La2Ir2Ga3 [C2/m]
functional: r2SCAN
resistivity–mean free path product along the worst axis: 24.2 ×10⁻¹⁶ Ω m²